First-principles data

- tetragonal MgGaAlS4 (magnesium gallium aluminum sulfide) [I-4]: HSE06 calculated VBM–CBM gap 4.23 eV
- orthorhombic CsGdMnO3 (cesium gadolinium manganese oxide) [Cmcm]: r²SCAN+U E(VB) − E(VB−1) in the spin channel of the valence-band maximum 0.00 eV
- orthorhombic NaSb3O4I2 [Amm2]: HSE06 calculated VBM–CBM gap 2.14 eV
- rhombohedral Cs4AcU3Se8 (cesium actinium uranium selenide) [R-3m]: r²SCAN+rVV10 enthalpy of formation -1.74 eV/atom
- rhombohedral Nb2Ni3Pt3 intermetallic [R32]: r2SCAN Nb 4d contribution to N(E_F) in states per eV per Nb atom 0.67, Ni 3d contribution to N(E_F) in states per eV per Ni atom 0.69, Pt 5d contribution to N(E_F) in states per eV per Pt atom 0.34
- tetragonal WCrMn2Fe2Al2 [P-4m2]: r2SCAN V_zz at the Mn nucleus -2.64 ×10²¹ V/m², asymmetry parameter η of the Mn EFG tensor 0.63, Mn quadrupolar coupling magnitude 21.1 MHz, maximum manganese nuclear quadrupole resonance (NQR) frequency 5.93 MHz, V_zz at the Fe nucleus -3.58 ×10²¹ V/m², asymmetry parameter η of the Fe EFG tensor 0.40
- orthorhombic LuB2C [Pbam]: r2SCAN elastic modulus c11 475 GPa, elastic modulus c12 117 GPa, elastic modulus c13 54.3 GPa, elastic modulus c22 584 GPa, elastic modulus c23 59.2 GPa, elastic modulus c33 310 GPa
- SnSi5 [Imm2]: AK13 harmonic mean of the directional hole effective masses 0.244 m0
- YZnSn2 [P4/mmm]: r2SCAN R(450 nm) 67 %, R(550 nm) 67 %, R(633 nm) 68 %, R(650 nm) 69 %
- tetragonal ZrCoRhSi2 (zirconium cobalt rhodium silicide) [I-4m2]: r2SCAN modulus of rigidity (G) 107 GPa, E-modulus 268 GPa, negative ratio of transverse to axial strain 0.25, volumetric mass density 7.15 g/cm³, bulk modulus (K) 179 GPa, A_U 0.10
- Cu2HgSiSe4 [Pmn21]: r2SCAN (remark: without LO-TO splitting) highest phonon wavenumber at q = 0 (without LO–TO splitting) 410 1/cm
- orthorhombic Li2Nd2Ge3 (lithium neodymium germanide) [Cmcm]: r2SCAN mean imaginary part of the interband dielectric function from 800 to 2500 nm 21